crystal, space group, system, method, remark, result
TaVN, P4/nmm, -, PBEsol+DMFT, -, calculated bandgap energy 0.00 eV
C14H18O3, P2_1, -, r²SCAN+rVV10, -, carbon 2p occupation number per atom 2.8; normalized first moment of the occupied C 2p projected density of states about the VBM -5.27 eV; hydrogen 1s occupation number per atom 0.7; normalized first moment of the occupied H 1s projected density of states about the VBM -5.49 eV; oxygen 2p occupation number per atom 4.3; normalized first moment of the occupied O 2p projected density of states about the VBM -4.49 eV
TlP5, Pmc2_1, "(010) face, terminated by Tl over P, from the bulk band edges", r2SCAN, -, E_vac − E_CBM 3.44 eV
SrPd3Ge2, Imma, -, r2SCAN, -, position of the reflectivity dip 720 nm; R_min at the reflectivity dip 44 %
SrCo4Si6, I-42m, -, r2SCAN, -, average Sr Bader charge 1.26 e; average Co Bader charge -0.67 e; average Si Bader charge 0.24 e
CdZn3Se3Te, Pmm2, -, PBEsol, -, incompressibility 57 GPa
PbSb2O6-type NiSb2O6, -, under 1.5 GPa pressure, r2SCAN, -, V/N 11.3 Å3/atom
CeScS3, Pnma, -, HSE06, -, calculated bandgap energy 2.82 eV
TiMo3Se4Te4, P3m1, -, rVV10, -, calculated energy gap between occupied and unoccupied states 0.000 eV
InVTe2O8, P2_1/c, -, r²SCAN+rVV10, -, elastic constant C46 -2.6 GPa
LaNpF6, Imm2, -, r²SCAN shifted to the HSE06 gap, -, threshold energy for direct absorption of 1 per micrometer 4.22 eV; calculated absorption onset relative to the band gap 0.10 eV; threshold energy for direct absorption of 10 per micrometer 6.26 eV; direct contribution to the absorption coefficient at 589 nm 0.00 per μm; theoretical maximum power conversion efficiency of a 0.5 μm thick solar cell from direct absorption 0.0 %
InGa2Sb3, Cc, electrons, r²SCAN with spin–orbit coupling, "The undoped crystal's own electrons and holes change the coefficient by 10 μV/K or more up to 10¹⁸ per cm³ at 600 K and up to 10¹⁹ at 900 K, and the second set's often at heavier doping and lower temperature too. Those values hang on the gap, and on giving electrons and holes the same relaxation time. r2SCAN usually makes a gap too narrow. HSE06 gives these bands a gap of 0.40 eV", (S²σ/τ)_max at T = 300 K 14 ×10¹⁰ W/(m K² s); (S²σ/τ)_max at T = 600 K 35 ×10¹⁰ W/(m K² s); (S²σ/τ)_max at T = 900 K 58 ×10¹⁰ W/(m K² s)
RhCu5, P4/mmm, -, HSE06, -, formation energy per atom 0.04 eV/atom
VPd2Au, Pmmm, -, r²SCAN with spin–orbit coupling, -, orbital moment per Au atom (M ∥ c) 0.017 μ_B
K2MgMnF6, P4/mmm, -, r²SCAN+U, -, electron effective mass in the ab plane 0.54 m0; electron effective mass along c 0.53 m0
InGa2B2Bi5, R3m, -, PBEsol, -, formation energy per atom 0.50 eV/atom
Tl2U3S8, C2/m, -, r²SCAN+rVV10, -, formation energy per atom -1.31 eV/atom
Ca5InGa2, I4/mcm, -, r2SCAN, -, Im ε_inter at ħω = 0.5 eV 57; Im ε_inter at ħω = 0.75 eV 33; Im ε_inter at ħω = 1 eV 21; Im ε_inter at ħω = 1.25 eV 15; Im ε_inter at ħω = 1.5 eV 15; Im ε_inter at ħω = 2 eV 17
ZrRh2Pt8, C2/m, -, r2SCAN, -, net magnetic moment μ 0.21 μB per atom
Chevrel-phase SrMo6Se8, -, -, the RPA on formation and cohesion (on r²SCAN's orbitals), -, cohesive energy E_coh from ACFDT-RPA 4.72 eV/atom; ACFDT-RPA formation energy -0.817 eV/atom
NaCo2AlF8, P2/m, -, HSE06, -, calculated min. direct gap 5.21 eV
4H-SiC, P6_3mc, pair made of carbon on the silicon site and nitrogen at an interstitial site, HSE06, C_Si–N_i(+1) can rearrange into a lower defect; the host may rearrange around C_Si–N_i(+1); C_Si–N_i can rearrange into a lower defect; another spin is within 0.1 eV, net magnetic moment of the defect with charge +1 0 μ_B
Ba4RhSbO8, Cmmm, -, r2SCAN, -, shortest Sb–O distance 1.99 angstrom; shortest Rh–O distance 2.08 angstrom; shortest Ba–O distance 2.60 angstrom
HfZr2O, Pnna, -, r2SCAN, -, shear modulus 77.8 GPa; elastic modulus (E) 198 GPa; Poisson's ratio σ 0.27; density 8.79 g/cm³; bulk modulus B 146 GPa; universal anisotropy factor A_U 0.34